Calculated properties

Ni₂CaAs₂ (space group I4/mmm) | r²SCAN | highest phonon energy 30 meV
In₉Au₂Sr₃ (space group Immm) | r²SCAN | permittivity at 633 nm (ε1) -9.0 | permittivity at 633 nm (ε2) 25
delta-TaN (space group Fm3̄m) | r²SCAN | share of sunlight that a flat surface absorbs 7 % | transmittance of daylight through a film 10 nm thick 27 % | plasmonic quality −ε1/ε2 at 633 nm 4.88 | reflectance at 633 nm 93 % | contrast of the reflectance between polarisations at 633 nm 0 points
KLa(SO₄)₂·H₂O (space group P3₂21) | r²SCAN | volume 13 Å³ per atom
Pd₃CoTi₈ (space group P4/mmm) | r²SCAN (remark: metallic, and in good metals electrons carry most of the heat) | bulk over shear modulus 2.28 | longitudinal sound speed 5.91 km/s | transverse sound speed 3.11 km/s | mean sound speed 3.48 km/s | Debye temperature 414 K | minimum lattice thermal conductivity 1.1 W/(m K)
Ir₆ZrSc (space group P4/mmm) | r²SCAN (remark: metallic, and in good metals electrons carry most of the heat) | bulk over shear modulus 1.97 | longitudinal sound speed 5.14 km/s | transverse sound speed 2.83 km/s | mean sound speed 3.15 km/s | Debye temperature 378 K | minimum lattice thermal conductivity 0.98 W/(m K)
WSb2O6 (space group P-1) | r²SCAN | static dielectric constant 38
Au₃NiLa₂ (space group Pmm2) | r²SCAN | interband ε2 (3 eV) 9.2 | interband ε2 (5 eV) 6.5